First-principles data

Task: estimate the r²SCAN+rVV10 result for HfTa2O7 (space group C2/c, no. 15).
Answer: volume of the conventional unit cell 461.6 Å³ and number of formula units Z 4